In experiments on Hg3O2(SO4) (schuetteite, P3121), the density is 8.36 g/cm³ (calculated from cell, X-ray cell).
Q: What does r2SCAN meta-GGA give for Hg3O2(SO4) (space group P31)?
A: The shear modulus is 15.3 GPa, the Young's modulus of elasticity is 42.1 GPa, the transverse contraction ratio is 0.38, the crystal density is 8.22 g/cm³, the bulk modulus B is 43.3 GPa and the universal anisotropic index is 2.8.

Q: What does r2SCAN+U give for Mg3Cr2Si3O12 (space group Ia-3d) (at 300 K)?
A: The median free path of the heat carriers is 3.3 nm, the median group velocity of heat-carrying phonons is 3.5 km s⁻¹ and the κ-weighted median phonon relaxation time is 1.0 ps.

Task: estimate the r2SCAN meta-GGA result for SrScS₂F (space group P4/mmm, No. 123).
Answer: frequency of the strongest IR mode 337 cm⁻¹, intensity of the strongest infrared line 1082 km/mol, total IR intensity 3627 km/mol and highest infrared-active longitudinal optical mode frequency 555 cm⁻¹

Q: What does r2SCAN meta-GGA give for Y₂Sc₂Sn₂N (space group I4/mmm, No. 139)?
A: The bare intraband plasma frequency ħω_p is 1.84 eV, the lowest principal unscreened plasma frequency is 1.71 eV, the lowest plasmon energy is 14.34 eV, the opaque-surface solar absorptance α_sol is 55 %, the visible light transmission (VLT) through a 10 nm film is 30 % and the width of the hyperbolic frequency range is 0.00 eV.